{"compound": "orthorhombic Tl2Cu2TiTe4 (thallium copper titanium telluride)", "space_group": "C222, no. 21", "method": "r²SCAN+rVV10", "ΔEf [eV per atom]": -0.45}
{"compound": "tetragonal Sr3Ga2O6 (strontium gallium oxide)", "space_group": "I4/mmm, no. 139", "method": "optPBE-vdW", "ΔEf [eV per atom]": -2.63}
{"compound": "SrCaAu2Zn", "space_group": "Imm2", "method": "DFT-LDA", "remark": "doubtful: it includes the strain energy of another functional's geometry", "ΔEf [eV per atom]": -0.61}
{"compound": "monoclinic Hg5S2Se3", "space_group": "Cm, no. 8", "method": "GGA-PBEsol", "ΔEf [eV per atom]": -0.19}
{"compound": "cubic Cu3MgTe4 (copper magnesium telluride)", "space_group": "P-43m, no. 215", "method": "r²SCAN", "ΔEf [eV per atom]": -0.23}
{"compound": "orthorhombic intermetallic Co2NiPt3", "space_group": "Cmmm, no. 65", "method": "r²SCAN", "ΔEf [eV per atom]": -0.14}
{"compound": "tetragonal intermetallic Rh2PdPt", "space_group": "P4mm, no. 99", "method": "r²SCAN", "ΔEf [eV per atom]": 0.00}
{"compound": "Ti3GeO8", "space_group": "C222", "method": "r²SCAN", "ΔEf [eV per atom]": -2.92}
{"compound": "orthorhombic GeLi2O3", "space_group": "Cmc2_1, no. 36", "method": "r²SCANh", "ΔEf [eV per atom]": -2.14}
{"compound": "monoclinic As3Mg2PSn2", "space_group": "C2, no. 5", "method": "r²SCAN+rVV10", "ΔEf [eV per atom]": -0.40}
{"compound": "tetragonal MgSc2Se4 (magnesium scandium selenide)", "space_group": "I-4, no. 82", "method": "GGA-PBEsol", "ΔEf [eV per atom]": -1.31}
{"compound": "trigonal SrCa2Sb2 (strontium calcium antimonide)", "space_group": "P-3m1, no. 164", "method": "PET-OMat-S+D3(BJ) (machine-learned potential)", "ΔEf [eV per atom]": -1.02}
{"compound": "tetragonal intermetallic HfCo2Al", "space_group": "P4/mmm, no. 123", "method": "MACE-MPA-0 (machine-learned potential)", "ΔEf [eV per atom]": -0.51}
{"compound": "orthorhombic BaAl2Ge (barium aluminum germanide)", "space_group": "Cmcm, no. 63", "method": "r²SCAN", "ΔEf [eV per atom]": -0.41}
{"compound": "tetragonal intermetallic Hf2Ni2Sn", "space_group": "P4_2/mnm, no. 136", "method": "r²SCAN", "ΔEf [eV per atom]": -0.58}
{"compound": "orthorhombic Li2MgCl4 (lithium magnesium chloride)", "space_group": "Cmmm, no. 65", "method": "GGA-PBEsol", "ΔEf [eV per atom]": -1.91}
{"compound": "V2PtC", "space_group": "R3m", "method": "r²SCAN", "ΔEf [eV per atom]": -0.65}
{"compound": "defect chalcopyrite Al2Te4Zn", "method": "HSE", "remark": "doubtful: it includes the strain energy of another functional's geometry", "ΔEf [eV per atom]": -0.60}
{"compound": "trigonal GeIn2SnTe6", "space_group": "P31m, no. 157", "method": "TPSS", "remark": "doubtful: it includes the strain energy of another functional's geometry", "ΔEf [eV per atom]": -0.19}
{"compound": "In3GaBi4", "space_group": "I-42m", "method": "r²SCAN", "ΔEf [eV per atom]": -0.06}
{"compound": "La6RuIr2Au", "space_group": "R3", "method": "r²SCAN", "ΔEf [eV per atom]": -0.60}
{"compound": "triclinic C10H8N2O2S", "space_group": "P-1, no. 2", "method": "r²SCAN+rVV10", "ΔEf [eV per atom]": -0.06}
{"compound": "Hf4CoCu3", "space_group": "Pmm2", "method": "r²SCAN", "ΔEf [eV per atom]": -0.17}
{"compound": "Zr6NiIn2", "space_group": "P-62m", "method": "PET-OMat-S (machine-learned potential)", "ΔEf [eV per atom]": -0.27}
{"compound": "cubic intermetallic BaPd4Bi12", "space_group": "Im-3, no. 204", "method": "r²SCAN+rVV10", "ΔEf [eV per atom]": -0.29}
{"compound": "monoclinic Cs2CaAg2(SCN)6·2H2O", "space_group": "P2_1/c, no. 14", "method": "r²SCAN+rVV10", "ΔEf [eV per atom]": -0.47}
{"compound": "hexagonal BrEuHS", "space_group": "P6_3mc, no. 186", "method": "r²SCAN+rVV10", "ΔEf [eV per atom]": -1.50}
{"compound": "monoclinic Na4LiOsO6 (sodium lithium osmium oxide)", "space_group": "C2/m, no. 12", "method": "r²SCAN", "ΔEf [eV per atom]": -1.66}
{"compound": "monoclinic La4N2Sb2Se", "space_group": "C2/m, no. 12", "method": "r²SCAN+rVV10", "ΔEf [eV per atom]": -1.63}
{"compound": "monoclinic intermetallic Ba3Zn2Bi4", "space_group": "C2/m, no. 12", "method": "r²SCAN+rVV10", "ΔEf [eV per atom]": -0.72}
{"compound": "tetragonal CuNb2Sb3 (copper niobium antimonide)", "space_group": "P-4m2, no. 115", "method": "LAK", "ΔEf [eV per atom]": -0.14}
{"compound": "monoclinic VFeP (vanadium iron phosphide)", "space_group": "P2_1/m, no. 11", "method": "r²SCAN", "ΔEf [eV per atom]": -0.69}